Calculated properties

Task: estimate the GGA-PBEsol result for cubic Fr2PtF6 (Fm-3m).
Answer: unit cell volume (Z = 4) 763.0 Å³

Task: estimate the GGA-PBEsol result for orthorhombic Ga3SbN4 (Amm2).
Answer: volume of the conventional unit cell (16 atoms) 204.2 Å³

Task: estimate the revPBE result for cubic Li2ZnGe (F-43m).
Answer: cell volume 242.4 Å³, number of atoms in the cell 16 and volume per atom 15.15 Å³

Q: What does optPBE-vdW give for tetragonal MnFe3In4 (P4/mmm)?
A: The conventional cell volume is 136.5 Å³, the number of atoms in the cell is 8 and the volume per atom is 17.06 Å³.

Q: What does r²SCAN give for SrNi2Al3 (P6/mmm)?
A: The unit cell volume (Z = 1) is 102.7 Å³ and the volume per atom is 17.12 Å³.

Task: estimate the GGA-PBEsol result for trigonal InAuAgSn (P3m1).
Answer: unit cell volume (Z = 1) 88.40 Å³

Task: estimate the SevenNet-0 (machine-learned potential) result for NbTaMo2 (Fm-3m).
Answer: unit cell volume 271.6 Å³ and number of atoms in the cell 16

Task: estimate the WC result for monoclinic CdScS2Cl (P2/m).
Answer: unit cell volume (Z = 1) 111.0 Å³

Task: estimate the r2SCAN+SOC result for orthorhombic W5Mo (Cmmm).
Answer: unit cell volume 190.5 Å³, number of formula units Z 2 and volume per atom 15.88 Å³

Q: What does r2SCAN+D3(BJ) give for 1T-HfSe2 (P-3m1)?
A: The unit cell volume (3 atoms) is 75.25 Å³.

Q: What does r²SCAN give for rhombohedral KTlMgSnO4 (R3c)?
A: The unit cell volume (hexagonal axes, 48 atoms) is 847.2 Å³ and the volume per atom is 17.65 Å³.

Task: estimate the GGA-PBE result for monoclinic Mn2Hf2Ta3O13 (C2/m).
Answer: unit cell volume (40 atoms) 547.2 Å³ and volume per atom 13.68 Å³